compound & symmetry & theory & result & expt. \\
\hline
stannic sulfide (SnS2) & Fd-3m, #227 & PBEsol & lowest optical phonon frequency at Γ (imaginary shown as negative) 56.53 cm⁻¹; average linear thermal expansion coefficient at 300 K 8.950 ppm/K; macroscopic Grüneisen parameter at 300 K 0.679; Cp at 300 K 68.73 J/(mol K); absolute entropy at 298.15 K 89.58 J/(mol K) & SnS2 (P-3m1): heat capacity = 70.1 J/(mol K) (298.15 K); SnS2 (hexagonal, P-3m1): standard entropy = 87.4 J/(mol K) (298.15 K) \\
IrAsTe & Pmn2_1, #31 & r2SCAN & lowest optical phonon frequency at Γ (imaginary shown as negative) 99.33 cm⁻¹; average linear thermal expansion coefficient at 300 K 6.242 ppm/K; macroscopic Grüneisen parameter at 300 K 1.439; Cp at 300 K 70.74 J/(mol K); absolute entropy at 298.15 K 94.23 J/(mol K) & - \\
ZrHfN2 & P-6m2 & PET-OMAD-S (machine-learned potential) & lowest optical phonon frequency at Γ (imaginary shown as negative) 151.4 cm⁻¹; average linear thermal expansion coefficient at 300 K 8.067 ppm/K; in-plane (⊥ c) coefficient of linear thermal expansion at 300 K 6.458 ppm/K; c-axis coefficient of thermal expansion (CTE) at 300 K 11.28 ppm/K; macroscopic Grüneisen parameter at 300 K 2.032; Cp at 300 K 79.16 J/(mol K) & - \\
B2PSb & I-42d, #122 & PET-OMAD-S (machine-learned potential) & lowest optical phonon frequency at Γ (imaginary shown as negative) 144.8 cm⁻¹; average linear thermal expansion coefficient at 300 K 2.704 ppm/K; in-plane (⊥ c) coefficient of linear thermal expansion at 300 K -2.186 ppm/K; c-axis coefficient of thermal expansion (CTE) at 300 K 12.48 ppm/K; macroscopic Grüneisen parameter at 300 K 0.552; Cp at 300 K 68.24 J/(mol K) & - \\
WCuAl2 & P4/mmm, #123 & r2SCAN & lowest optical phonon frequency at Γ (imaginary shown as negative) 141.6 cm⁻¹; average linear thermal expansion coefficient at 300 K 9.741 ppm/K; macroscopic Grüneisen parameter at 300 K 1.878; Cp at 300 K 92.68 J/(mol K); absolute entropy at 298.15 K 118.28 J/(mol K) & - \\
YInAl2N4 & I-4, #82 & r2SCAN & lowest optical phonon frequency at Γ (imaginary shown as negative) 169.4 cm⁻¹; average linear thermal expansion coefficient at 300 K 3.036 ppm/K; macroscopic Grüneisen parameter at 300 K 0.656; Cp at 300 K 140.96 J/(mol K); absolute entropy at 298.15 K 128.96 J/(mol K) & - \\
Ba2SrAl2As4 & C2/m, #12 & r2SCAN & lowest optical phonon frequency at Γ (imaginary shown as negative) 53.12 cm⁻¹; average linear thermal expansion coefficient at 300 K 13.91 ppm/K; macroscopic Grüneisen parameter at 300 K 1.189; Cp at 300 K 215.37 J/(mol K); absolute entropy at 298.15 K 335.43 J/(mol K) & - \\
CdBiP & I2_12_12_1, #24 & r2SCAN & lowest optical phonon frequency at Γ (imaginary shown as negative) 38.20 cm⁻¹; average linear thermal expansion coefficient at 300 K 8.917 ppm/K; macroscopic Grüneisen parameter at 300 K 0.653; Cp at 300 K 71.28 J/(mol K); absolute entropy at 298.15 K 126.72 J/(mol K) & - \\